| crystal | symmetry | method | unit-cell volume [Å³] | number of formula units Z | volume per atom [Å³] |
|---|---|---|---|---|---|
| La2Cu2Sn | Immm | r2SCAN meta-GGA | 237.7 | 2 | 23.77 |